DFT results

WMg3O6 in R-3, No. 148, W_Mg by r²SCAN with HSE06 band edges (remark: further charges may be stable) -> N_unpaired (q = +4) 0.00, N_unpaired (q = +3) 1, N_unpaired (q = +2) 0.00, N_unpaired (q = +1) 1, N_unpaired (q = -1) 1
CuSrSF in P4/nmm, No. 129, H_i by r²SCAN with HSE06 band edges -> N_unpaired (q = +1) 0.00, N_unpaired (q = 0) 1, N_unpaired (q = -1) 0.00
Bi2TeO6 in P21/c, No. 14, V_Bi by r²SCAN with HSE06 band edges -> N_unpaired (q = -2) 1, N_unpaired (q = -3) 0.00
Hf3O3N2 in Cm, No. 8, V_Hf, site 2a at 0.06 0 0.69 by r²SCAN with HSE06 band edges -> N_unpaired (q = +4) 0.00, N_unpaired (q = +2) 0.00, N_unpaired (q = +1) 1, N_unpaired (q = 0) 0.00, N_unpaired (q = -3) 1, N_unpaired (q = -4) 0.00
AcCl3 (actinium chloride) in P63/m, No. 176, Cl_i by r²SCAN+rVV10 with HSE06 band edges (remark: further charges may be stable) -> N_unpaired (q = +1) 0.00, N_unpaired (q = 0) 1, N_unpaired (q = -1) 0.00
KNaNdTaO5 in P4/nmm, Na vacancy by r²SCAN with HSE06 band edges -> N_unpaired (q = +3) 2, N_unpaired (q = +2) 1, N_unpaired (q = +1) 0.00, N_unpaired (q = 0) 1, N_unpaired (q = -1) 0.00
Cd3Se2S in Cc, No. 9, Se_i by r²SCAN+rVV10 with HSE06 band edges -> N_unpaired (q = +2) 0.00, N_unpaired (q = +1) 1, N_unpaired (q = 0) 0.00
C17H16N2 in P-1, No. 2, Si_N, site 2i at 0.17 0.87 0.19 by r²SCAN+rVV10 with HSE06 band edges -> N_unpaired (q = +1) 0.00, N_unpaired (q = 0) 1, N_unpaired (q = -1) 0.00